First-principles data

formula & space group & theory & result \\
\hline
YbVO4 & I41/amd & DFT (LDA) & cell volume V 297.4 Å³; number of formula units Z 4 \\
Hf3SiO8 & P-43m & r²SCAN+rVV10 & cell volume V 124.1 Å³; number of formula units Z 1; volume per atom 10.34 Å³ \\
VMnCoIr & Pmmm & DFT-r2SCAN & cell volume V 52.28 Å³; number of atoms in the cell 4 \\
Rb3Y(BO3)2 & Pnnm & r²SCAN+rVV10 & cell volume V 369.6 Å³; number of atoms in the cell 24; volume per atom 15.40 Å³ \\
NaHf2BO6 & P2_1/c & DFT-r2SCAN & cell volume V 925.6 Å³; number of atoms in the cell 80; volume per atom 11.57 Å³ \\
Sc2HfZrRh12 & I4/mmm & PET-OMat-S (machine-learned potential) & cell volume V 487.4 Å³; number of atoms in the cell 32; volume per atom 15.23 Å³ \\
magnesium ditantalate & C2/m & DFT-HSE06 & cell volume V 223.0 Å³; number of formula units Z 2 \\
TiGe2O6 & C2/c & DFT-PBEsol & cell volume V 464.6 Å³; number of atoms in the cell 36 \\
Cu2GaBS4 & I-4 & DFT-PBEsol & cell volume V 255.2 Å³; number of atoms in the cell 16 \\
InGaAlSb3 & Imm2 & PET-OMAD-S+D3(BJ) (machine-learned potential) & cell volume V (Z = 2) 355.1 Å³ \\
MgHgCdS3 & P3m1 & PET-OMAD-S (machine-learned potential) & cell volume V 290.0 Å³; number of atoms in the cell 12 \\
Ag2S & P212121 & DFT-r2SCAN & cell volume V (12 atoms) 219.5 Å³; volume per atom 18.29 Å³ \\
Na4UO5 & I4/m & DFT-PBEsol & cell volume V 262.5 Å³; number of atoms in the cell 20 \\
Sc4Te3Se3 & C2 & DFT-r2SCAN & cell volume V (20 atoms) 548.7 Å³ \\
clinopyroxene SrMnGe2O6 & - & r²SCAN+U & cell volume V 523.6 Å³; number of formula units Z 4 \\
Hg3SeS2 & Cc & DFT-r2SCAN & cell volume V (Z = 4) 651.8 Å³ \\